{"compound": "Ca2Ga2GeO7", "space_group": "No. 4", "system": "holes in the valence band", "method": "HSE06+SOC", "remark": "The holes are so heavy that they may hop rather than move in bands, which the calculation assumes", "highest power factor over relaxation time (300 K) [×10¹⁰ W/(m K² s)]": 6.1, "highest power factor over relaxation time (600 K) [×10¹⁰ W/(m K² s)]": 9.7, "highest power factor over relaxation time (900 K) [×10¹⁰ W/(m K² s)]": 10}
{"compound": "ordered Cd0.5Zn0.5Se0.5S0.5", "space_group": "No. 156", "system": "holes in the valence band", "method": "r²SCAN+SOC", "highest power factor over relaxation time (with a coefficient of at least 100 microvolt per K, 300 K) [×10¹⁰ W/(m K² s)]": 6.0}
{"compound": "ordered Sr0.5Ca0.5O", "space_group": "No. 141", "system": "holes in the valence band", "method": "HSE06+SOC", "highest power factor over relaxation time (300 K) [×10¹⁰ W/(m K² s)]": 41, "highest power factor over relaxation time (600 K) [×10¹⁰ W/(m K² s)]": 99, "highest power factor over relaxation time (900 K) [×10¹⁰ W/(m K² s)]": 130}
{"compound": "Li5TaO5", "space_group": "C2/c", "system": "holes", "method": "HSE06+SOC", "highest power factor over relaxation time (300 K) [×10¹⁰ W/(m K² s)]": 24, "highest power factor over relaxation time (600 K) [×10¹⁰ W/(m K² s)]": 34, "highest power factor over relaxation time (900 K) [×10¹⁰ W/(m K² s)]": 37}
{"compound": "CuInZrSeS2", "space_group": "No. 63", "system": "electron carriers", "method": "HSE06+SOC", "highest power factor over relaxation time (300 K) [×10¹⁰ W/(m K² s)]": 26, "highest power factor over relaxation time (600 K) [×10¹⁰ W/(m K² s)]": 50, "highest power factor over relaxation time (900 K) [×10¹⁰ W/(m K² s)]": 69}
{"compound": "disilver sulfide", "space_group": "No. 63", "system": "electron carriers", "method": "HSE06+SOC", "highest power factor over relaxation time (with a coefficient of at least 100 microvolt per K, 300 K) [×10¹⁰ W/(m K² s)]": 4.2, "highest power factor over relaxation time (with a coefficient of at least 100 microvolt per K, 600 K) [×10¹⁰ W/(m K² s)]": 21}
{"compound": "stannous monofluorophosphate", "space_group": "No. 14", "system": "holes in the valence band", "method": "r²SCAN+SOC", "highest power factor over relaxation time (600 K) [×10¹⁰ W/(m K² s)]": 19, "highest power factor over relaxation time (900 K) [×10¹⁰ W/(m K² s)]": 28}
{"compound": "Ba3SnTeS4", "space_group": "No. 63", "system": "holes in the valence band", "method": "r²SCAN+SOC", "highest power factor over relaxation time (300 K) [×10¹⁰ W/(m K² s)]": 14, "highest power factor over relaxation time (600 K) [×10¹⁰ W/(m K² s)]": 23, "highest power factor over relaxation time (900 K) [×10¹⁰ W/(m K² s)]": 26}